| Formula | Symmetry | Theory | Result |
|---|---|---|---|
| CaO₂ | Pna2₁ | DFT-r2SCAN | NN O–O separation 1.49 angstrom; shortest Ca–O bond length 2.36 angstrom |
| RbBe₂F₅ | C2 | DFT-r2SCAN | shortest Be–F bond length 1.49 angstrom; shortest Rb–F bond length 2.81 angstrom |
| PdInBi | Cmcm | r2SCAN+rVV10 | shortest Pd–In bond length 2.78 angstrom; shortest Pd–Bi bond length 2.96 angstrom |
| AgHgS | C2/m | r2SCAN+rVV10 | shortest Ag–S bond length 2.39 angstrom; shortest Hg–S bond length 2.44 angstrom |